- BaLu2O4 (Fd-3m): r²SCAN electron density of states mass 0.41 m_e, effective density of conduction states at 300 K 6.7e+18 per cm³, distance to the next conduction band 0.94 eV, hole mass 1.6 m_e, hole density of states mass 5.7 m_e, effective density of valence states at 300 K 3.4e+20 per cm³
- Ba₃SiS₅ (Pnma): r2SCAN+rVV10 isochoric specific heat at 298 K 0.339 J/(g K)
- C₁₂H₁₂F₄O₈Zn (P1̄), electrons as charge carriers: HSE06 + SOC Seebeck coefficient at 900 K (doping 1e+18 per cm³) -721 μV/K, Seebeck coefficient at 900 K (doping 1e+19 per cm³) -522 μV/K, Seebeck coefficient at 900 K (doping 1e+20 per cm³) -322 μV/K, Seebeck coefficient at 900 K (doping 1e+21 per cm³) -111 μV/K
- CaZnGe₂O₆ (C2/c): HSE06 calculated band gap 4.88 eV